We ran r²SCAN on PdPt$_{4}$Au$_{2}$ (Cmmm) and found that its resistivity–mean free path product along the worst axis is 16.3 ×10⁻¹⁶ Ω m².

We ran r²SCAN on Rb$_{2}$Sc(IO$_{3}$)$_{6}$ (R$\bar{3}$) and found that its resistivity–mean free path product along the worst axis is 118 ×10⁻¹⁶ Ω m².